With r2SCAN, we obtain for C$_{4}$GeLaN$_{8}$Rb [I$\bar{4}$] a field gradient Vzz (C) of -3.58 ×10²¹ V/m² and a field gradient's asymmetry (C) of 0.10.